First-principles data

Task: estimate the r2SCAN result for AgAl with Ga substituted for 2 of the 10 Al atoms.
Answer: relative volume change upon formation from the pure elements -1.87 %, formation energy (E_form) -0.0109 eV/atom and energy relative to the lowest-energy decomposition products 0.0099 eV/atom

Task: estimate the r2SCAN result for solid Ni2Al3.
Answer: relative volume change upon formation from the pure elements -1.73 %, formation energy (E_form) -309.5 kJ/mol and energy relative to the lowest-energy decomposition products -12.5 kJ/mol

Task: estimate the r2SCAN result for solid Pd5Al3.
Answer: relative volume change upon formation from the pure elements -6.60 %, formation energy (E_form) -665.12 kJ/mol, energy relative to the lowest-energy decomposition products 0.24 kJ/mol, E 148.300 GPa, B 174.3 GPa and shear modulus 54.6 GPa

Q: What does r2SCAN give for PdSn3 with Fe substituted for 4 of the 8 Pd atoms?
A: The relative volume change upon formation from the pure elements is -7.10 %, the formation energy (E_form) is -0.1111 eV/atom and the energy relative to the lowest-energy decomposition products is 0.0461 eV/atom.

Task: estimate the r2SCAN result for PdSn4.
Answer: relative volume change upon formation from the pure elements -3.63 %, formation energy (E_form) -121.10 kJ/mol, energy relative to the lowest-energy decomposition products 0.30 kJ/mol, E 69.300 GPa, B 65.0 GPa and shear modulus 26.2 GPa

Q: What does r2SCAN give for Cu3Sn in which Zn and Bi respectively replace 6 of 30 Cu and 2 of 10 Sn atoms (remark: it fails the test of stability)?
A: The relative volume change upon formation from the pure elements is -7.61 %, the formation energy (E_form) is 0.0411 eV/atom and the energy relative to the lowest-energy decomposition products is 0.094 eV/atom.

Q: What does r2SCAN give for NiIn with Pd on 5 of 12 Ni sites and Ga on 6 of 12 In sites (remark: it fails the test of stability)?
A: The relative volume change upon formation from the pure elements is -4.81 %, the formation energy (E_form) is -0.403 eV/atom and the energy relative to the lowest-energy decomposition products is 0.075 eV/atom.

Task: estimate the r2SCAN result for AuZn.
Answer: relative volume change upon formation from the pure elements -2.38 %, formation energy (E_form) -42.6 kJ/mol, energy relative to the lowest-energy decomposition products -9.2 kJ/mol, E 70.1 GPa, B 136 GPa and shear modulus 25 GPa

Task: estimate the r2SCAN result for Ni3Ga7 with Zn substituted for 7 of the 14 Ga atoms (remark: it fails the test of stability).
Answer: relative volume change upon formation from the pure elements -4.13 %, formation energy (E_form) -0.142 eV/atom and energy relative to the lowest-energy decomposition products 0.18 eV/atom

Q: What does r2SCAN give for Ni3Sn4 in which Fe and In respectively replace 3 of 9 Ni and 1 of 12 Sn atoms?
A: The relative volume change upon formation from the pure elements is -10.6 %, the formation energy (E_form) is -0.140 eV/atom and the energy relative to the lowest-energy decomposition products is 0.024 eV/atom.

Q: What does r2SCAN give for Ni3Sn4 with Au substituted for 1 of the 9 Ni atoms?
A: The relative volume change upon formation from the pure elements is -11.1 %, the formation energy (E_form) is -0.232 eV/atom and the energy relative to the lowest-energy decomposition products is 0.0080 eV/atom.

Task: estimate the r2SCAN result for Pd8Sb3 with Ga on 1 of 12 Sb sites.
Answer: relative volume change upon formation from the pure elements -13.8 %, formation energy (E_form) -0.466 eV/atom and energy relative to the lowest-energy decomposition products 0.0032 eV/atom

Q: What does r2SCAN give for Ni3Sn with In substituted for 2 of the 6 Sn atoms?
A: The relative volume change upon formation from the pure elements is -14.47 %, the formation energy (E_form) is -0.1271 eV/atom and the energy relative to the lowest-energy decomposition products is 0.0208 eV/atom.

Task: estimate the r2SCAN result for solid Cu10Sn3.
Answer: relative volume change upon formation from the pure elements -8.57 %, formation energy (E_form) 2.46 kJ/mol and energy relative to the lowest-energy decomposition products 32 kJ/mol

Task: estimate the r2SCAN result for solid AuIn2.
Answer: relative volume change upon formation from the pure elements 1.14 %, formation energy (E_form) -90.3 kJ/mol and energy relative to the lowest-energy decomposition products -57 kJ/mol

Q: What does r2SCAN give for solid PdBi?
A: The relative volume change upon formation from the pure elements is -12.6 %, the formation energy (E_form) is -59.0 kJ/mol, the energy relative to the lowest-energy decomposition products is -14.8 kJ/mol, the E is 72.0 GPa, the B is 99 GPa and the shear modulus is 26 GPa.

Task: estimate the r2SCAN result for NiSb with Fe on 4 of 10 Ni sites (remark: it fails the test of stability).
Answer: relative volume change upon formation from the pure elements -15.61 %, formation energy (E_form) -0.0826 eV/atom and energy relative to the lowest-energy decomposition products 0.0853 eV/atom

Task: estimate the r2SCAN result for Ni3In with Zn substituted for 2 of the 18 Ni atoms.
Answer: relative volume change upon formation from the pure elements -13.0 %, formation energy (E_form) -0.0882 eV/atom and energy relative to the lowest-energy decomposition products 0.065 eV/atom

Q: What does r2SCAN give for CuGa2 with Ni on 1 of 7 Cu sites and In on 3 of 14 Ga sites?
A: The relative volume change upon formation from the pure elements is -8.11 %, the formation energy (E_form) is -0.0820 eV/atom and the energy relative to the lowest-energy decomposition products is 0.0310 eV/atom.

Task: estimate the r2SCAN result for Cu6Sn5 in which Ag and In respectively replace 2 of 12 Cu and 2 of 10 Sn atoms.
Answer: relative volume change upon formation from the pure elements -4.99 %, formation energy (E_form) -0.0342 eV/atom and energy relative to the lowest-energy decomposition products 0.017 eV/atom

Task: estimate the r2SCAN result for solid Cu5Sn4.
Answer: relative volume change upon formation from the pure elements -6.04 %, formation energy (E_form) -25.38 kJ/mol and energy relative to the lowest-energy decomposition products 14.4 kJ/mol

Q: What does r2SCAN give for Cu3Sn with In substituted for 5 of the 10 Sn atoms?
A: The relative volume change upon formation from the pure elements is -9.07 %, the formation energy (E_form) is -0.00688 eV/atom and the energy relative to the lowest-energy decomposition products is 0.022 eV/atom.

Q: What does r2SCAN give for Au8Al3 with Zn on 16 of 32 Au sites and Sb on 2 of 12 Al sites (remark: it fails the test of stability)?
A: The relative volume change upon formation from the pure elements is 4.63 %, the formation energy (E_form) is -0.1913 eV/atom and the energy relative to the lowest-energy decomposition products is 0.0997 eV/atom.

Task: estimate the r2SCAN result for Pt3In in which Co and Sb respectively replace 2 of 15 Pt and 1 of 5 In atoms.
Answer: relative volume change upon formation from the pure elements -10.52 %, formation energy (E_form) -0.3600 eV/atom and energy relative to the lowest-energy decomposition products 0.0430 eV/atom

Task: estimate the r2SCAN result for PtSn in which Zn and In respectively replace 1 of 10 Pt and 3 of 10 Sn atoms.
Answer: relative volume change upon formation from the pure elements -3.70 %, formation energy (E_form) -0.606 eV/atom and energy relative to the lowest-energy decomposition products 0.037 eV/atom

Task: estimate the r2SCAN result for solid Pd5Al.
Answer: relative volume change upon formation from the pure elements -3.07 %, formation energy (E_form) -274.38 kJ/mol and energy relative to the lowest-energy decomposition products -31.80 kJ/mol

Task: estimate the r2SCAN result for solid Co2Al9.
Answer: relative volume change upon formation from the pure elements -1.75 %, formation energy (E_form) -306.7 kJ/mol, energy relative to the lowest-energy decomposition products -25.1 kJ/mol, E 203.500 GPa, B 115.8 GPa and shear modulus 84.3 GPa

Q: What does r2SCAN give for Cu5Sn4 in which Ag and Zn respectively replace 7 of 15 Cu and 6 of 12 Sn atoms (remark: it fails the test of stability)?
A: The relative volume change upon formation from the pure elements is 1.03 %, the formation energy (E_form) is 0.0312 eV/atom and the energy relative to the lowest-energy decomposition products is 0.096 eV/atom.

Task: estimate the r2SCAN result for Ag9In4 with Al substituted for 6 of the 16 In atoms.
Answer: relative volume change upon formation from the pure elements -4.51 %, formation energy (E_form) -0.0514 eV/atom and energy relative to the lowest-energy decomposition products -0.010 eV/atom

Task: estimate the r2SCAN result for CuSn in which Ag and Zn respectively replace 5 of 10 Cu and 1 of 10 Sn atoms.
Answer: relative volume change upon formation from the pure elements 0.226 %, formation energy (E_form) 0.00705 eV/atom and energy relative to the lowest-energy decomposition products 0.045 eV/atom

Task: estimate the r2SCAN result for Cu6Sn5 with Ag on 6 of 12 Cu sites and Al on 2 of 10 Sn sites (remark: it fails the test of stability).
Answer: relative volume change upon formation from the pure elements -0.880 %, formation energy (E_form) -0.0108 eV/atom and energy relative to the lowest-energy decomposition products 0.069 eV/atom

Task: estimate the r2SCAN result for Ag9In4 with Cu on 7 of 36 Ag sites.
Answer: relative volume change upon formation from the pure elements -6.86 %, formation energy (E_form) -0.0373 eV/atom and energy relative to the lowest-energy decomposition products 0.016 eV/atom